| crystal | symmetry | method | remark | magnetic moment per formula unit [μB] |
|---|---|---|---|---|
| RhCo<sub>2</sub>Ir<sub>2</sub>Al<sub>5</sub> | P4/mmm | TM | another spin order may be lower | 0.69 |